Calculated properties

Task: estimate the r2SCAN+U result for monoclinic ZnInTiF₆ (C2/c).
Answer: mean Bader charge (Zn) 1.51 e, mean Bader charge (In) 0.99 e, mean Bader charge (Ti) 2.20 e and mean Bader charge (F) -0.78 e